Simulation summary

crystal  space group  functional  result
alpha-NaN3  -  PET-OMat-S (machine-learned potential)  volume of the conventional unit cell (8 atoms) 120.9 Å³; volume per atom 15.11 Å³
Ru4NiPd3P4  P-43m  SevenNet-0 (machine-learned potential)  cell volume (12 atoms) 173.4 Å³
orthorhombic Bi1 Ir2 O7  Imma  r2SCAN+rVV10  cell volume 504.4 Å³; number of formula units Z 4; volume per atom 12.61 Å³
cubic Cu3 Ti1  Fm-3m  TM  unit cell volume 198.7 Å³; number of formula units Z 4
tetragonal In2 Lu1 Mg1  P4/mmm  PBEsol  unit cell volume (Z = 1) 89.60 Å³
monoclinic Ge1 Si11  C2  LDA  volume of the conventional unit cell (24 atoms) 479.7 Å³; volume per atom 19.99 Å³
tetragonal Be1 F4 Mo1 O1  P4/n  r2SCAN+U+rVV10  volume of the conventional unit cell (28 atoms) 318.4 Å³; volume per atom 11.37 Å³
rhombohedral Mo1 Se10 Ta3 V1  R3m  r2SCAN+rVV10  volume of the conventional unit cell (hexagonal axes, 45 atoms) 972.0 Å³